Computed values

* tetragonal calcium gold nitride (Ca4Au2N) in No. 139: r2SCAN mean Bader basin volume V_Bader of Ca 14.6 Å^3, mean Bader basin volume V_Bader of Au 45.9 Å^3, mean Bader basin volume V_Bader of N 18.6 Å^3
* tetragonal Cu-Au-In compound Cu4Au4In in No. 87: r2SCAN mean Bader basin volume V_Bader of Cu 11.7 Å^3, mean Bader basin volume V_Bader of Au 19.2 Å^3, mean Bader basin volume V_Bader of In 16.6 Å^3
* tetragonal Y-Fe-Ag compound Y5Fe2Ag in No. 140: r2SCAN mean Bader basin volume V_Bader of Y 20.4 Å^3, mean Bader basin volume V_Bader of Fe 29.5 Å^3, mean Bader basin volume V_Bader of Ag 41.1 Å^3
* MgInAl2 in P4mm: r2SCAN mean Bader basin volume V_Bader of Mg 7.5 Å^3, mean Bader basin volume V_Bader of In 28.1 Å^3, mean Bader basin volume V_Bader of Al 21.4 Å^3
* monoclinic Li-Ag-Zn compound Li6Ag5Zn in No. 12: r2SCAN mean Bader basin volume V_Bader of Li 3.4 Å^3, mean Bader basin volume V_Bader of Ag 27.9 Å^3, mean Bader basin volume V_Bader of Zn 24.6 Å^3
* triclinic scandium vanadium oxide (Sc2V3O8) in No. 2: r2SCAN+U mean Bader basin volume V_Bader of Sc 8.9 Å^3, mean Bader basin volume V_Bader of V 7.4 Å^3, mean Bader basin volume V_Bader of O 12.8 Å^3
* Ge2WF8 in P-1: r2SCAN+U+rVV10 mean Bader basin volume V_Bader of Ge 18.0 Å^3, mean Bader basin volume V_Bader of W 11.3 Å^3, mean Bader basin volume V_Bader of F 14.0 Å^3
* orthorhombic titanium iron boride (TiFeB3) in No. 63: r2SCAN mean Bader basin volume V_Bader of Ti 8.0 Å^3, mean Bader basin volume V_Bader of Fe 9.5 Å^3, mean Bader basin volume V_Bader of B 8.1 Å^3
* La2Mg6Ag3 in P-62m: r2SCAN mean Bader basin volume V_Bader of La 26.9 Å^3, mean Bader basin volume V_Bader of Mg 13.9 Å^3, mean Bader basin volume V_Bader of Ag 43.7 Å^3
* DyAgSe2 in I41md: r2SCAN mean Bader basin volume V_Bader of Ag 21.3 Å^3, mean Bader basin volume V_Bader of Dy 16.2 Å^3, mean Bader basin volume V_Bader of Se 30.5 Å^3
* orthorhombic manganese aluminum germanide (Mn3Al2Ge) in No. 65: r2SCAN mean Bader basin volume V_Bader of Mn 14.0 Å^3, mean Bader basin volume V_Bader of Al 11.0 Å^3, mean Bader basin volume V_Bader of Ge 19.4 Å^3
* LaNb4O6 in P4/mmm: r2SCAN mean Bader basin volume V_Bader of La 19.3 Å^3, mean Bader basin volume V_Bader of Nb 12.5 Å^3, mean Bader basin volume V_Bader of O 11.8 Å^3